Simulation summary

Cs2AgLuF6 (space group Fm-3m, cubic)
functional: r²SCAN
energy separation between the two highest valence bands: 0.00 eV